DFT results

GGA-PBEsol run on Bi2Ga2Al2S9 (Pbam) finished: cell volume V = 683.5 Å³, number of atoms in the cell = 30
r2SCAN+rVV10 run on CaZn2Br6·6H2O (#12) finished: cell volume V = 1686 Å³, number of atoms in the cell = 108, volume per atom = 15.61 Å³
r²SCAN run on ordered GaSb0.125As0.875 (#31) finished: cell volume V = 752.3 Å³, number of atoms in the cell = 32
PET-MAD-S 1.6 (machine-learned potential) run on Ca5Pb4Al (#123) finished: cell volume V = 292.9 Å³, number of atoms in the cell = 10, volume per atom = 29.29 Å³
r²SCAN run on Fe2Co8Ni (C2/m) finished: cell volume V (Z = 2) = 241.6 Å³, volume per atom = 10.98 Å³
PET-OMat-S (machine-learned potential) run on MoTa2C3 (P-3m1) finished: cell volume V = 65.78 Å³, number of formula units Z = 1
rigid-ion Morse (force field) run on ZnSiO3 (#8) finished: cell volume V (20 atoms) = 200.7 Å³, volume per atom = 10.04 Å³
LDA run on InSiS3 (#162) finished: cell volume V = 207.7 Å³, number of formula units Z = 2, volume per atom = 20.77 Å³
r2SCAN+rVV10 run on Ti2V2Co (#139) finished: cell volume V (10 atoms) = 137.9 Å³
HSE06 run on monoclinic HfMo2O8 (#15) finished: cell volume V (44 atoms) = 572.0 Å³
r2SCAN+rVV10 run on VO2F (#9) finished: cell volume V = 185.1 Å³, number of formula units Z = 4, volume per atom = 11.57 Å³
OFR2 run on MgCu2SiTe4 (#121) finished: cell volume V = 433.9 Å³, number of atoms in the cell = 16, volume per atom = 27.12 Å³
HSE06 run on MgHg2Se3 (Cc) finished: cell volume V = 680.9 Å³, number of formula units Z = 4
GGA-PBEsol run on AlGa2N3 (#44) finished: cell volume V (12 atoms) = 133.0 Å³
r²SCAN run on CaZrV2O8 (#119) finished: cell volume V (Z = 2) = 301.9 Å³, volume per atom = 12.58 Å³
GGA-PBEsol run on ScFeO3 (Amm2) (remark: not the ground state) finished: cell volume V = 123.4 Å³, number of formula units Z = 2
r²SCAN run on LiAuO2 (#12) finished: cell volume V = 90.56 Å³, number of formula units Z = 2
PET-MAD-S 1.6 (machine-learned potential) run on LuNbN2 (P63/mmc) finished: cell volume V = 93.39 Å³, number of formula units Z = 2
r²SCAN run on AuAl (#198) finished: cell volume V = 132.2 Å³, number of formula units Z = 4
HSE12 run on MnGa2Al6 (#189) finished: cell volume V = 139.1 Å³, number of formula units Z = 1
vdW-DF3-opt2 run on K2CdTiO4 (#82) finished: cell volume V = 276.1 Å³, number of atoms in the cell = 16
HSE06+D3 run on SnSe5 (#12) finished: cell volume V (Z = 2) = 305.3 Å³
PET-OMAD-S (machine-learned potential) run on AgCuCl2 (#160) finished: cell volume V (hexagonal axes) = 255.1 Å³, number of atoms in the cell = 12, volume per atom = 21.26 Å³
r2SCAN+D3(BJ) run on Hg2At3Br (#8) finished: cell volume V = 964.5 Å³, number of formula units Z = 4